InZnSr [P63/mmc, No. 194] | r²SCAN | permittivity at 633 nm (ε1): -11 | permittivity at 633 nm (ε2): 12
Cr2Ti2HfN5 [R3m, No. 160], (0001)-plane biaxial strain: +2.4%, cell clamped out of plane | HSE12 | density of states within about 0.2 eV of the Fermi level: 0.134 states/eV per atom | spin polarisation near the Fermi level: -25.44 % | largest spin moment on one atom: 2.657 μB | energy relative to the unstrained cell: 22.93 meV/atom | mean in-plane stress, positive in tension: 15.07 GPa
Er2Mo2C3 [C2/m], holes | r2SCAN+SOC (remark: The undoped crystal's own electrons and holes change the coefficient by 10 μV/K or more up to 10²¹ per cm³ at 300 K, up to 10²¹ at 600 K and up to 10²¹ at 900 K, and the second set's often at heavier doping and lower temperature too. Those values, of which some even have their sign reversed, hang on the overlap, and on giving electrons and holes the same relaxation time. r2SCAN can close a real gap) | Seebeck coefficient at 300 K (doping 1e+18 per cm³): -10 μV/K | Seebeck coefficient at 300 K (doping 1e+19 per cm³): -10 μV/K | Seebeck coefficient at 300 K (doping 1e+20 per cm³): -10 μV/K | Seebeck coefficient at 300 K (doping 1e+21 per cm³): -2 μV/K
Ti4Cr2Al2Sr7Si2O17 [I4/mmm, No. 139], double counting: following, bands: pbesol, kelvin: 600 | PBEsol+DMFT at 600 K, paramagnetic | paramagnet's gap by DMFT: 0.0 eV | lasting local moment by DMFT: 2.79 μB | instantaneous local moment by DMFT: 3.26 μB